First-principles data

MgPd₄Sc₂Sn [#166] by r2SCAN meta-GGA => cell volume (hexagonal axes, 24 atoms) 411.6 Å³
wurtzite gallium nitride by Stillinger-Weber (force field) => cell volume (Z = 2) 45.93 Å³, volume per atom 11.48 Å³
BiSbSeTe₂ [#6] by PET-MAD-S 1.6+D3(BJ) (machine-learned potential) => cell volume (10 atoms) 320.9 Å³
CaPtSi [#194] by DFT (PBE) => cell volume 127.6 Å³, number of formula units Z 2
AsB₃InN₃ [#25] by PBE+D3(BJ) => cell volume 102.4 Å³, number of formula units Z 1
Sr3GeS [Pm-3m] by CAM-B3LYP => cell volume (5 atoms) 175.0 Å³
CoIn₅Y [#123] by MACE-MPA-0 (machine-learned potential) => cell volume 159.0 Å³, number of atoms in the cell 7, volume per atom 22.71 Å³
CsGaOS [#25] by WC => cell volume (Z = 1) 92.73 Å³
ordered Hg₀.₅Cd₀.₅Se [#156] by PET-OMAD-S (machine-learned potential) => cell volume 113.9 Å³, number of atoms in the cell 4
OPdSc₃ [#63] by DFT (PBEsol) => cell volume 321.4 Å³, number of atoms in the cell 20
CGe₃Si₂ [#44] by GFN1-xTB (tight binding) => cell volume (12 atoms) 228.5 Å³, volume per atom 19.04 Å³
DyHg₃ [#194] by r2SCAN meta-GGA => cell volume (8 atoms) 185.3 Å³
LaMnSi₃ [#42] by r²SCAN+rVV10 => cell volume 347.4 Å³, number of formula units Z 4
AgMo₆Pt [#200] by revPBE => cell volume 127.9 Å³, number of formula units Z 1
GaHgSSe [#160] by r²SCAN+D3(BJ) => cell volume (hexagonal axes, 24 atoms) 570.2 Å³
alpha-nitrogen [#205] by DFT-LDA => cell volume (8 atoms) 120.4 Å³, volume per atom 15.05 Å³